Simulation summary

| formula | symmetry | case | method | result |
|---|---|---|---|---|
| NaAlSiS4 | Cmcm | - | DFT-r2SCAN | energy above hull 44 meV/atom; cohesive energy 4.15 eV/atom; density 2.21 g/cm³ |
| TiV14Mo | Cmmm | - | DFT-r2SCAN | mean Bader basin volume (Ti) 11.2 Å³; mean Bader basin volume (V) 13.6 Å³; mean Bader basin volume (Mo) 20.5 Å³ |
| V<sub>2</sub>O<sub>3</sub>F<sub>3</sub> | P1 | - | r2SCAN+U shifted to the HSE06 gap | onset of direct absorption at 1 per μm 3.02 eV; theoretical onset above band gap 0.05 eV; onset of direct absorption at 10 per μm 3.16 eV; direct absorption at 589 nm 0.00 per μm; efficiency of an ideal solar cell 0.5 μm thick by direct absorption 4.3 % |
| VW<sub>2</sub>Mo<sub>5</sub> intermetallic | I4/mmm | (101) slab, terminated by WMo<sub>3</sub> over VWMo<sub>2</sub> | DFT-r2SCAN | work function 4.63 eV |